First-principles data

When a Zn atom occupying a Cu lattice site neighboring a vacant Cu site in cuprite Cu$_2$O is calculated with hybrid DFT (HSE06), the total magnetic moment in charge state 0 is 0 μB.
When monoclinic GeSiON$_2$ (#4) is calculated with DFT (r2SCAN), the stiffness coefficient c$_{44}$ is 102 GPa, the stiffness coefficient c$_{55}$ is 74.0 GPa, the stiffness coefficient c$_{66}$ is 70.7 GPa, the stiffness coefficient c$_{15}$ is -17.2 GPa, the stiffness coefficient c$_{25}$ is -5.5 GPa and the stiffness coefficient c$_{35}$ is 0.5 GPa.
We ran N12 on orthorhombic HfCuGaAl (#47) and found that its formation energy per atom is -0.41 eV/atom.
We ran r2SCAN+rVV10 on hexagonal CaIn$_2$As$_2$ (#194) and found that its ⟨q$_{Bader}$⟩(Ca) is 1.44 e, its ⟨q$_{Bader}$⟩(In) is 0.59 e and its ⟨q$_{Bader}$⟩(As) is -1.31 e.
We ran r2SCAN+rVV10 on Cs3Na2I5 (Immm) and found that its formation energy per atom is -1.65 eV/atom.
We ran r2SCAN+rVV10 on C5H6N2OS (P21/c) and found that its splitting of the top two valence bands is 0.00 eV.
When tetragonal Ba$_2$MgAg$_3$Sb$_4$ (#115) is calculated with r2SCAN+rVV10, the total DOS at the Fermi energy calculated with SOC is 0.10 per eV per atom.
We ran r2SCAN+rVV10 on monoclinic Ba$_2$PdAsH (#11) and found that its V/N is 26.0 Å3/atom.